Simulation summary

tetragonal NaBeAs (No. 129) was studied in WC (remark: doubtful: it includes the strain energy of another functional's geometry), where its ΔE (vs. P63/mmc phase) equals -0.86 meV per atom.